Simulation summary

VFe4Pd15 intermetallic in P4/mmm / DFT (r2SCAN) / mean Bader charge on vanadium atoms 1.29 e / mean Bader charge on iron atoms 0.84 e / mean Bader charge on palladium atoms -0.31 e